DFT-PBEsol predicts that tetragonal TlAlPo₂ (space group I4/mcm) has a cell volume V of 505.4 Å³, a number of atoms in the cell of 16 and a volume per atom of 31.59 Å³.
DFT-PBEsol gives CoAlGe (space group P4/nmm) a volume of the conventional unit cell (Z = 2) of 83.13 Å³.
MACE-MPA-0 (machine-learned potential) predicts that K3AuO (space group Pm-3m) has a cell volume V (Z = 1) of 146.3 Å³ and a volume per atom of 29.27 Å³.
DFT-PBEsol predicts that rock-salt BaS (space group Fm-3m) has a cell volume of 255.1 Å³ and a number of atoms in the cell of 8.
r2SCAN+rVV10 gives trigonal Gd₂NCl₂ (space group P3m1) a unit cell volume of 106.0 Å³, a number of atoms in the cell of 5 and a volume per atom of 21.20 Å³.
PET-MAD-S 1.6 (machine-learned potential) predicts that trigonal InBN₂ (space group P3m1) has a unit cell volume (4 atoms) of 42.19 Å³.
DFT-r2SCAN gives tetragonal Al₄CN₂O (space group I-42m) a conventional cell volume of 172.4 Å³ and a number of atoms in the cell of 16.
r2SCAN+rVV10 predicts that face-centered cubic Co has a conventional cell volume (4 atoms) of 42.84 Å³.
DFT-PBE predicts that tetragonal UIrGe₃ (space group I4mm) has a unit cell volume (10 atoms) of 193.3 Å³.
DFT-HSE06 predicts that orthorhombic HfSnS₃ (space group Pnma) has a unit cell volume (Z = 4) of 505.2 Å³.
DFT-PBEsol predicts that monoclinic Ba₆BiSb₂Br₃ (space group C2/m) has a unit cell volume (24 atoms) of 977.9 Å³.
PET-MAD-S 1.6 (machine-learned potential) predicts that Mg2NaInSe4 (space group Cm) has a unit cell volume of 449.5 Å³ and a number of atoms in the cell of 16.
DFT-PBEsol predicts that tetragonal Mo₂C (space group I4/mcm) has a volume of the conventional unit cell of 138.2 Å³ and a number of formula units Z of 4.
DFT-r2SCAN gives cubic Mn₃N₄ (space group Fd-3m) a unit cell volume (Z = 8) of 549.9 Å³.
DFT-HSE06 gives La15YMo8O48 (space group Cm) a conventional cell volume of 2317 Å³ and a number of formula units Z of 2.
DFT-r2SCAN predicts that monoclinic Zn₂ZrF₈ (space group C2/m) has a unit cell volume of 278.9 Å³ and a number of formula units Z of 2.